| Crystal | Symmetry | Functional | Remark | Bulk over shear modulus | Longitudinal sound speed [km/s] | Transverse sound speed [km/s] | Mean sound speed [km/s] | Debye temperature [K] | Minimum lattice thermal conductivity [W/(m K)] |
|---|---|---|---|---|---|---|---|---|---|
| BaPd4CuSb2 | R-3m | r²SCAN | metallic, and in good metals electrons carry most of the heat | 3.14 | 3.66 | 1.73 | 1.95 | 211 | 0.53 |
| trigonal MgZn$_{2}$O$_{3}$ | P$\bar{3}$m1, #164 | r²SCAN | - | 2.13 | 7.13 | 3.83 | 4.28 | 600 | 1.8 |
| tetragonal La$_{3}$Rh$_{2}$B$_{2}$N$_{3}$ | I4/mmm, #139 | r²SCAN | metallic, and in good metals electrons carry most of the heat | 2.27 | 5.83 | 3.07 | 3.43 | 414 | 1.1 |
| tetragonal Sr$_{2}$IrCu$_{3}$Ga$_{4}$ | P$\bar{4}$m2, #115 | r²SCAN | metallic, and in good metals electrons carry most of the heat | 2.53 | 3.94 | 2.01 | 2.25 | 252 | 0.63 |
| tetragonal Sn$_{3}$SbTe$_{2}$ | I4mm, #107 | r2SCAN+rVV10 | metallic, and in good metals electrons carry most of the heat | 1.97 | 3.25 | 1.79 | 1.99 | 189 | 0.39 |
| monoclinic V$_{2}$Te$_{3}$ | C2/m, #12 | r2SCAN+rVV10 | - | 1.60 | 3.90 | 2.28 | 2.52 | 259 | 0.56 |
| rhombohedral Sb$_{8}$Te$_{3}$ | R$\bar{3}$m, #166 | r2SCAN+rVV10 | metallic, and in good metals electrons carry most of the heat | 1.49 | 3.26 | 1.94 | 2.15 | 202 | 0.40 |
| monoclinic CaYIn$_{2}$Te$_{4}$ | P2/m, #10 | r2SCAN+rVV10 | metallic, and in good metals electrons carry most of the heat | 1.71 | 3.47 | 1.99 | 2.21 | 207 | 0.41 |
| Pd3PtAs8 | R-3 | r²SCAN | metallic, and in good metals electrons carry most of the heat | 1.75 | 5.19 | 2.96 | 3.29 | 372 | 0.89 |
| tetragonal LaInAs | P4/nmm, #129 | r2SCAN+rVV10 | metallic, and in good metals electrons carry most of the heat | 2.08 | 3.97 | 2.15 | 2.40 | 234 | 0.50 |
| Ba2AuZn3 | Fmmm | r²SCAN | metallic, and in good metals electrons carry most of the heat | 3.61 | 2.78 | 1.25 | 1.41 | 138 | 0.32 |
| Sc2ZrPt9 | P4/mmm | r²SCAN | metallic, and in good metals electrons carry most of the heat | 2.26 | 4.62 | 2.44 | 2.73 | 323 | 0.84 |